Computed values

## CaLa5Sb6 (C2/m, no. 12)
r2SCAN+rVV10 results
field gradient Vzz (Ca): 0.06 ×10²¹ V/m²
field gradient's asymmetry (Ca): 0.39
quadrupole coupling size (Ca): 0.061 MHz
highest NQR line (Ca): 0.013 MHz

## Hf4NbAl3 (P4/mmm)
r2SCAN results
states at the Fermi level: 0.27 per eV per atom

## SrPdAl9 (P63/mmc)
r2SCAN results
volume: 18.7 Å³ per atom

## L12 CrPt3 (100) (Pm-3m, no. 221), CrPt-terminated, with 2 Pt and CrPt beneath
r2SCAN results
work function: 5.01 eV

## cubic perovskite BaSiO3
HSE06 results
mean electron mass: 0.26 electron masses

## IrCu2Al (F-43m)
vdW-DF-C09 results
lowest optical phonon at the zone centre (negative if imaginary): 164.7 cm⁻¹

## Cu23Au7Tl2 (I4/mmm, no. 139)
r2SCAN results
volume: 14.1 Å³ per atom

## orthorhombic YFeO3 (Pnma, no. 62)
r2SCAN+U and HSE06 results
electronic permittivity: 4.96
ionic permittivity: 19.3
refractive index: 2.23
birefringence: 0.051
reflectance below the gap: 0.144
electronic polarisability: 7.67 Å³ per formula unit
measured: size of the birefringence = 0.034 (single crystal, n_a - n_b, light along c, wavelengths 1100-1800 nm; later compensator data somewhat smaller, polarization rotation spectrum)

## Al (100) [Fm-3m] on an IrP3 (100) [Im-3] substrate
r2SCAN+rVV10 results
shortest distance across: 2.36 Å
interface dipole: -1.22 eV

## YPt2Si2 (P4/nmm)
r2SCAN results
permittivity at 633 nm (ε1): -2.2
permittivity at 633 nm (ε2): 10

## Ti2Se5 (R-3m)
r2SCAN+rVV10 results
remark: the magnetic order is undecided
net moment: 0.01 μB per atom

## ScCu3Ge2 (C2/m)
r2SCAN results
reflectance (450 nm): 52 %
reflectance (550 nm): 52 %
reflectance (633 nm): 56 %
reflectance (650 nm): 57 %

## Nb8RhSi2Sb4 (I-42m, no. 121)
r2SCAN results
permittivity at 633 nm (ε1): 0.14
permittivity at 633 nm (ε2): 25

## monolayer ZrS3 on Fe(110)
r2SCAN+rVV10 results
remark: the sheet didn't stay whole
unrelaxed work of separation: 3.09 J/m²
spacing: 1.94 Å
work function of the contact: 5.01 eV
change of vacuum level on adding the sheet: -0.182 eV

## BPSe4 (I-4, no. 82), electrons
HSE06 + SOC results
Seebeck coefficient at 900 K (doping 1e+18 per cm³): -631 μV/K
Seebeck coefficient at 900 K (doping 1e+19 per cm³): -433 μV/K
Seebeck coefficient at 900 K (doping 1e+20 per cm³): -239 μV/K
Seebeck coefficient at 900 K (doping 1e+21 per cm³): -79 μV/K

## CsPaI6 (R-3m, no. 166)
r2SCAN+rVV10 shifted to the HSE06 gap results
refractive index at 589 nm (across c): 2.26
refractive index at 589 nm (along c): 2.27

## Ca2YNbO6 (P21/c, no. 14), holes
r2SCAN + SOC results
Seebeck coefficient at 900 K (doping 1e+18 per cm³): 863 μV/K
Seebeck coefficient at 900 K (doping 1e+19 per cm³): 664 μV/K
Seebeck coefficient at 900 K (doping 1e+20 per cm³): 466 μV/K
Seebeck coefficient at 900 K (doping 1e+21 per cm³): 268 μV/K

## LiNbO3-type ZnSnO3 (R3c, no. 161), Al_Sn defect, defect formation energy minimized over growth conditions
r2SCAN with HSE06 band edges results
formation energy with Fermi level at valence band top (charge +1): 2.29 eV
formation energy with Fermi level at valence band top (charge 0): 2.35 eV
formation energy with Fermi level at valence band top (charge -1): 3.32 eV

## Fe2GeO5 (Cmcm, no. 63)
HSE06 results
sizes of the largest moments within atomic spheres (Fe): 3.94 μB

## CoMnAsO6 (C2/c)
r2SCAN+U shifted to the HSE06 gap results
refractive index at 589 nm (at 18° from a): 2.77
refractive index at 589 nm (along b): 2.79
refractive index at 589 nm (at 18° from c): 3.79

## Na6InSn2 (R-3m, no. 166)
r2SCAN results
resistivity times mean free path along worst axis: 43.8 ×10⁻¹⁶ Ω m²

## CuMg4O5 (C2/m, no. 12)
r2SCAN results
bulk modulus: 159 GPa

## Na4BaAs2 (R-3m, no. 166)
GW (G₀W₀@HSE06) results
calculated band gap: 1.33 eV

## K2NpW3O12 (R-3m, no. 166)
r2SCAN+U results
electrons per atom (filled shells, K 3p): 6.0
band centre from the valence band top (filled shells, K 3p): -13.24 eV
electrons per atom (filled shells, Np 6d): 1.4
band centre from the valence band top (filled shells, Np 6d): -3.89 eV
electrons per atom (filled shells, Np 5f): 3.7
band centre from the valence band top (filled shells, Np 5f): -0.71 eV